Q: What does HSE06 give for Mn3FeSe6 (R3)?
A: The calculated band gap in one spin channel is 2.27 eV.

Q: What does HSE06 give for NaMnZrS3 (Cmcm)?
A: The calculated band gap in one spin channel is 1.87 eV.

Task: estimate the HSE06 result for MnAg3S4 (I-42m, #121).
Answer: calculated band gap in one spin channel 2.59 eV

Q: What does HSE06 give for Ag2PO4 (P2_1/m, #11)?
A: The calculated band gap in one spin channel is 3.61 eV.